Hf₃Sn (P6₃/mmc); r²SCAN+SOC; cell volume (Z = 2) 171.4 Å³; volume per atom 21.42 Å³
Pb₂HfNbO₆ (P4/mmm); PBEsol; cell volume (10 atoms) 135.9 Å³
Hg₂ZnTe₃ (Cc); r²SCAN+rVV10; cell volume 775.2 Å³; number of formula units Z 4
CaPt₃Al₂ (P6/mmm); r²SCAN+rVV10; cell volume (Z = 1) 104.8 Å³
Ba₅Sn₃ (P6₃/mcm); r²SCAN+rVV10; cell volume (Z = 2) 702.2 Å³
Na₂TlAs (P2₁/m); PBEsol; cell volume (Z = 2) 203.9 Å³
LiCl (P4₂/mnm); r2SCAN; cell volume 170.2 Å³; number of atoms in the cell 8
aragonite-type EuBO₃; r2SCAN; cell volume 226.0 Å³; number of formula units Z 4
SbBN₂ (R3m); PBE; cell volume (hexagonal axes, Z = 3) 131.6 Å³
RbCdIrIBr₃Cl₂ (P1); r2SCAN; cell volume 305.3 Å³; number of formula units Z 1
Fe₂S₃ (R3̄c); PBEsol; cell volume (hexagonal axes, 30 atoms) 394.4 Å³
LiFe₂Si (Fm3̄m); HISS (remark: doubtful); cell volume (16 atoms) 201.0 Å³
NbN (Fm3̄m); PBEsol; cell volume (8 atoms) 83.51 Å³; volume per atom 10.44 Å³
K₂TaNbO₆ (P4/mmm); PBE; cell volume 130.5 Å³; number of formula units Z 1; volume per atom 13.05 Å³
AgAsO3 (R-3); PBEsol; cell volume (hexagonal axes) 356.2 Å³; number of atoms in the cell 30; volume per atom 11.87 Å³
C49 ZrSi₂; vdW-DF-cx; cell volume (Z = 4) 198.2 Å³
ScFe4P12 (Im-3); r2SCAN; cell volume (34 atoms) 460.4 Å³
Mg₂FeGaMo₂O₈ (Pmma); r²SCAN+U; cell volume (28 atoms) 310.5 Å³
Cu2FeBr4 (I-42m); HSE06; cell volume (14 atoms) 381.4 Å³; volume per atom 27.24 Å³
NaGeSbO₅ (C2/c); r²SCAN+rVV10; cell volume 390.1 Å³; number of atoms in the cell 32
C40 TaSi₂ (P6₄22); WC; cell volume 129.9 Å³; number of formula units Z 3
TiRePdAl (F4̄3m); r2SCAN; cell volume 233.1 Å³; number of atoms in the cell 16
La₃Pt₂Sn₃ (P6̄); r2SCAN; cell volume 212.4 Å³; number of formula units Z 1; volume per atom 26.55 Å³
AlTe (R3m); r²SCAN+D3(BJ); cell volume (hexagonal axes, Z = 6) 375.1 Å³
Gd3InO6 (R-3); r2SCAN; cell volume (hexagonal axes, Z = 6) 903.6 Å³
Cs2KYCl6 (Fm-3m); PET-OMat-S (machine-learned potential); cell volume (Z = 4) 1454 Å³
Cd₈Mg₂SeSTe₈ (P1); PET-OMat-S+D3(BJ) (machine-learned potential); cell volume 650.1 Å³; number of atoms in the cell 20
KCaVO₄ (Cmcm); r2SCAN; cell volume 423.4 Å³; number of atoms in the cell 28; volume per atom 15.12 Å³
C₆H₃F₃ (C2/c); HSE06+D3; cell volume 530.8 Å³; number of atoms in the cell 48
rock-salt AlAs; CHGNet 0.3.0 (machine-learned potential); cell volume 148.2 Å³; number of formula units Z 4
SrLaCuS3 (Cmcm); PBEsol; cell volume 549.3 Å³; number of formula units Z 4; volume per atom 22.89 Å³
Mo4SiB (P4/mcc); r2SCAN; cell volume (12 atoms) 159.1 Å³